Computed values

According to DFT-HSE06, Al2CO (I-42d) (+1% uniaxial strain along [100]) has a calculated direct band gap of 3.265 eV.